DFT results

YBi2FeO6 [R3], at 300 K by r²SCAN+U => lattice thermal conductivity within one 100 nm grain (a) 1.6 W/(m K), lattice thermal conductivity within one 100 nm grain (b) 1.6 W/(m K), lattice thermal conductivity within one 100 nm grain (c) 1.4 W/(m K)
Mn3PtS8 [R-3m], at T = 600 K by r²SCAN+rVV10 => lattice thermal conductivity within one 100 nm grain (a) 9.8 W/(m K), lattice thermal conductivity within one 100 nm grain (b) 9.8 W/(m K), lattice thermal conductivity within one 100 nm grain (c) 0.81 W/(m K)
Sr3Ga3Ge2TaO14 [P321], at T = 600 K by r2SCAN => lattice thermal conductivity within one 100 nm grain (a) 1.0 W/(m K), lattice thermal conductivity within one 100 nm grain (b) 1.0 W/(m K), lattice thermal conductivity within one 100 nm grain (c) 1.2 W/(m K)
TlTbS2 [R-3m], at T = 300 K by r²SCAN+rVV10 => lattice thermal conductivity within one 100 nm grain (a) 2.0 W/(m K), lattice thermal conductivity within one 100 nm grain (b) 2.0 W/(m K), lattice thermal conductivity within one 100 nm grain (c) 0.90 W/(m K)
Mg2NiCr3S8 [R-3m], at 600 K by r2SCAN (remark: metallic, and in good metals electrons carry most of the heat; the lattice part leaves out scattering by electrons, so may be too high) => lattice thermal conductivity within one 100 nm grain (a) 2.6 W/(m K), lattice thermal conductivity within one 100 nm grain (b) 2.6 W/(m K), lattice thermal conductivity within one 100 nm grain (c) 1.8 W/(m K)
ferroelectric RDP (RbH2PO4), at T = 300 K by r2SCAN => lattice thermal conductivity within one 100 nm grain (a) 1.7 W/(m K), lattice thermal conductivity within one 100 nm grain (b) 1.5 W/(m K), lattice thermal conductivity within one 100 nm grain (c) 1.3 W/(m K)
Ba3Al2As4 [Pnma], at T = 300 K by r²SCAN+rVV10 => lattice thermal conductivity within one 100 nm grain (a) 0.76 W/(m K), lattice thermal conductivity within one 100 nm grain (b) 0.97 W/(m K), lattice thermal conductivity within one 100 nm grain (c) 0.81 W/(m K)
CoPdTeO6 [P-31c], at T = 300 K by r²SCAN+U => lattice thermal conductivity within one 100 nm grain (a) 9.8 W/(m K), lattice thermal conductivity within one 100 nm grain (b) 9.8 W/(m K), lattice thermal conductivity within one 100 nm grain (c) 5.1 W/(m K)
Cu2F5 [C2/c], at T = 300 K by r2SCAN => lattice thermal conductivity within one 100 nm grain (a) 2.7 W/(m K), lattice thermal conductivity within one 100 nm grain (b) 4.0 W/(m K), lattice thermal conductivity within one 100 nm grain (c) 5.5 W/(m K)
Ca2TaMoO6 [P21/c], at T = 300 K by r²SCAN+U => lattice thermal conductivity within one 100 nm grain (a) 4.4 W/(m K), lattice thermal conductivity within one 100 nm grain (b) 4.2 W/(m K), lattice thermal conductivity within one 100 nm grain (c) 4.3 W/(m K)
stannite Cu2CoSiS4, at T = 600 K by r2SCAN => lattice thermal conductivity within one 100 nm grain (a) 2.6 W/(m K), lattice thermal conductivity within one 100 nm grain (b) 2.6 W/(m K), lattice thermal conductivity within one 100 nm grain (c) 2.0 W/(m K)
Sr2CoInO5 [Cmc21], at T = 600 K by r²SCAN+U => lattice thermal conductivity within one 100 nm grain (a) 2.2 W/(m K), lattice thermal conductivity within one 100 nm grain (b) 1.3 W/(m K), lattice thermal conductivity within one 100 nm grain (c) 1.2 W/(m K)
sarcopside-type Fe3(PO4)2, at T = 300 K by r²SCAN+U => lattice thermal conductivity within one 100 nm grain (a) 3.3 W/(m K), lattice thermal conductivity within one 100 nm grain (b) 3.8 W/(m K), lattice thermal conductivity within one 100 nm grain (c) 3.0 W/(m K)
HoScS3 [Pnma], at T = 600 K by r2SCAN => lattice thermal conductivity within one 100 nm grain (a) 1.0 W/(m K), lattice thermal conductivity within one 100 nm grain (b) 1.1 W/(m K), lattice thermal conductivity within one 100 nm grain (c) 0.90 W/(m K)
BaTe3O7 [P21/c], at T = 300 K by r2SCAN => lattice thermal conductivity within one 100 nm grain (a) 1.0 W/(m K), lattice thermal conductivity within one 100 nm grain (b) 0.88 W/(m K), lattice thermal conductivity within one 100 nm grain (c) 1.1 W/(m K)
CuGaTeSe [I212121], at T = 600 K by r²SCAN+rVV10 => lattice thermal conductivity within one 100 nm grain (a) 2.0 W/(m K), lattice thermal conductivity within one 100 nm grain (b) 2.1 W/(m K), lattice thermal conductivity within one 100 nm grain (c) 1.9 W/(m K)